Simulation summary

DFT (r2SCAN) gives In3BiTe4 (#139) a volume of the conventional unit cell of 507.0 Å³ and a number of atoms in the cell of 16.

DFT (PBEsol) predicts that In5P4As (#119) has a unit-cell volume of 518.5 Å³ and a number of formula units Z of 2.

GFN1-xTB (tight binding) gives GaAl3PSbAs2 (#38) a unit-cell volume of 367.3 Å³ and a number of formula units Z of 2.

hybrid DFT (HSE06) gives hcp Pd a unit cell volume of 29.99 Å³ and a number of atoms in the cell of 2.